When Sr₆YRh(BO₃)₆ (R-3) is calculated with HSE06, the calculated VBM–CBM gap is 4.39 eV.

When LiScAs₂O₇ (C2) is calculated with r2SCAN, the largest electronic linear electro-optic coefficient r^el is 0.64 pm/V.

We ran HSE06 on In₂VF₄ (I4/mmm) and found that its calculated direct gap E_g^dir is 1.47 eV.

We ran r²SCAN+rVV10 with HSE06 band edges on monolayer MoSi2N4 on TiS2 (remark: this method failed a lab check: a barrier's change between two contacts, against spectra) and found that its E_c − E_F at the interface is 1.94 eV and its E_F − E_v at the interface is 0.439 eV.

We ran r2SCAN on a crystalline NbW gate on a-HfO₂, with 4.5 interfacial O atoms per nm² (remark: a learned potential made the glass; this method failed its lab check) and found that its effective work function (EWF) is 4.082 eV.

When Sr₅As₂P₆ (C2/m) is calculated with r²SCAN+SOC (remark: The undoped crystal's own electrons and holes change the coefficient by 10 μV/K or more up to 10¹⁸ per cm³ at 900 K, and the second set's often at heavier doping and lower temperature too. Those values hang on the gap, and on giving electrons and holes the same relaxation time. r2SCAN usually makes a gap too narrow. HSE06 gives these bands a gap of 1.70 eV), the intrinsic thermopower along the most conductive direction at 900 K is -301 μV K⁻¹, the Seebeck coefficient S of the undoped material at 900 K along the axis of second-highest conductivity is -378 μV K⁻¹ and the Seebeck coeff. (intrinsic, 3rd most conductive direction, 900 K) is -199 μV K⁻¹.

When a Sc self-interstitial in YSc₃Se₆ (P2₁/m) (at the chemical potential limit most favorable to the defect) is calculated with r²SCAN with HSE06 band edges (remark: further charges may be stable), the energy of formation for net charge +3 with the electron chemical potential at the VBM is -2.75 eV and the energy of formation for net charge +2 with the electron chemical potential at the VBM is -1.91 eV.

When K₃Fe(PO₄)₂ (P-3m1) is calculated with r²SCAN+U, the electron effective mass in the ab plane is 3.3 m_e.

When Y₃Ni₂Sn₂ (Immm) is calculated with r2SCAN, the DOS at the Fermi level is 0.46 per eV per atom.

We ran r2SCAN on Ba2TmCu3O7 (Pmmm) and found that its average QTAIM atomic volume of Ba is 21.7 Å³, its average QTAIM atomic volume of Tm is 11.7 Å³, its average QTAIM atomic volume of Cu is 10.3 Å³ and its average QTAIM atomic volume of O is 12.0 Å³.

When HfZrSi2 (P21/m) is calculated with r2SCAN, the free-carrier plasma frequency is 2.89 eV, the rms electron group velocity at E_F is 5.22 ×10⁵ m/s, the ρ_0λ product is 31.9 ×10⁻¹⁶ Ω m², the lowest free-carrier plasma energy is 2.83 eV, the largest principal value of ω_p is 2.95 eV and the best-axis ρλ is 29.5 ×10⁻¹⁶ Ω m².

Experiment gives VO2 (P42/mnm) a density of 4.65 g/cm³ (C4 (rutile type)). When rutile VO₂ (P4₂/mnm) is calculated with r²SCAN+U, the energy above the ground-state hull is 9 meV per atom and the crystallographic density D_x is 4.64 g cm⁻³.

When Ti2PtZn (I4/mmm) is calculated with r2SCAN, the imaginary part of the interband dielectric function at 3 eV is 13 and the imaginary part of the interband dielectric function at 5 eV is 8.9.

We ran r²SCAN+rVV10 on FrCuUS3 (Cmcm) and found that its nearest-neighbour Cu–S distance is 2.29 Å, its nearest-neighbour U–S distance is 2.70 Å and its nearest-neighbour Fr–S distance is 3.56 Å.

We ran r²SCAN+DMFT at 600 K with a fixed double counting, paramagnetic on V₃MoO₆ (R3) (double counting: fixed, bands: r2scan, kelvin: 600) and found that its paramagnetic DMFT band gap is 0.0 eV, its largest screened local moment along one axis from paramagnetic DMFT is 1.86 μ_B and its highest DMFT-calculated instantaneous local moment along the quantization axis is 2.27 μ_B.

When electrons as charge carriers in YF₃ (Cmcm) is calculated with HSE06+SOC, the thermoelectric power at 300 K and a carrier density of 1e+18 cm⁻³ is -544 μV K⁻¹, the thermoelectric power at 300 K and a carrier density of 1e+19 cm⁻³ is -347 μV K⁻¹, the thermoelectric power at 300 K and a carrier density of 1e+20 cm⁻³ is -162 μV K⁻¹ and the thermoelectric power at 300 K and a carrier density of 1e+21 cm⁻³ is -50 μV K⁻¹.

We ran r2SCAN on Y₃InS₆ (Pnnm) (calculated at 600 K) and found that its frequency at 50% cumulative lattice thermal conductivity is 58 cm-1 and its frequency at 90% cumulative lattice thermal conductivity is 163 cm-1.

When Ti₃SnC₂ MAX phase is calculated with r2SCAN, the volume is 13.3 Å^3/atom.

We ran r2SCAN on Ta₆MnRu (I4/mmm) and found that its width of the hyperbolic region is 0.00 eV and its interband ε_2 averaged over 800–2500 nm is 36.

When La₂CoPdO₆ (R-3) is calculated with r²SCAN+U, the VB1–VB2 splitting in the spin channel of the VBM is 0.04 eV.

We ran r2SCAN on NaCd₂F₅ (Cmcm) and found that its volume is 16.6 Å^3/atom.

When AgHF₂ (P6₃/mmc) ((0001)-plane biaxial strain: +2.4%) is calculated with r2SCAN, the strain energy is 0.958 meV per atom and the average in-plane normal stress (+ tensile, − compressive) is 0.494 GPa.

When Nd₄PTe₃ (Cmmm) is calculated with r2SCAN, the bulk modulus K is 64 GPa.

We ran r²SCAN+rVV10 shifted to the HSE06 gap on ZrMo₂O₈ (C2/m) and found that its n(589 nm) at 37° from the a axis is 2.13, its b-axis refractive index at 589 nm is 2.20 and its n(589 nm) at 41° from c is 2.24.

When B19 TiPt (Pmma) (shear strain of +1.12% between the [100] and [010] directions) is calculated with r2SCAN, the lowest optical-branch frequency at the BZ center (negative for an imaginary mode) is 70.37 cm-1.

We ran r2SCAN on half-Heusler TaFeSb (calculated at 600 K) and found that its frequency at 50% cumulative lattice thermal conductivity is 95 cm-1 and its frequency at 90% cumulative lattice thermal conductivity is 171 cm-1.

When TiCoP (F-43m) is calculated with PBEsol, the total (electronic + ionic) dielectric constant is 28.1.

When Y2ZrO5 (Pnma) is calculated with r2SCAN, the Y-projected mean phonon frequency is 195 cm-1, the Zr-projected mean phonon frequency is 233 cm-1 and the O-projected mean phonon frequency is 423 cm-1.

When the (110) surface of CoCu3Al4 (P4/mmm) (6.2 Å film) is calculated with WC (remark: doubtful: it includes the strain energy of another functional's geometry), the E_surf is 1.56 J/m2.

We ran r2SCAN on Ba₂Pt₂In (Immm) and found that its wavelength of the dip in reflectivity is 400 nm and its reflectance at the dip is 39 %.

When Rb₄SrCl₆ (R-3c) is calculated with r²SCAN+rVV10, the effective mass of electrons is 0.45 m_e.

When Ca₂Fe₂N₃ (C2/m) is calculated with PBEsol+DMFT, the maximum long-time d-shell magnetic moment in the paramagnetic phase is 1.100 μ_B, the largest unscreened (instantaneous) d-shell local moment is 2.197 μ_B and the m*/m_band is 2.219.